DFT results

Crystal & Case & Functional & Result \\
\hline
rocksalt tin arsenide & (1 0 0) surface, outermost layer SnAs, subsurface SnAs & DFT-r2SCAN & Δz of surface As (positive away from the slab center) -0.01 Å; Δz of surface Sn (positive away from the slab center) -0.13 Å \\
FeB-type YbCu & (0 0 1) surface, outermost layer YbCu, subsurface YbCu & DFT-r2SCAN & Δz of surface Yb (positive away from the slab center) -0.01 Å; Δz of surface Cu (positive away from the slab center) -0.25 Å \\